When LiSrN (P42/mmc) (at 300 K) is calculated with r2SCAN, the wavenumber below which modes carry 50% of the heat in a polycrystal with 100 nm grains is 98 cm^-1 and the wavenumber below which modes carry 90% of the heat in a polycrystal with 100 nm grains is 308 cm^-1.